O8TiZr3 (I-42m)
functional: r2SCAN meta-GGA
magnetic moment per formula unit: 0.00 μB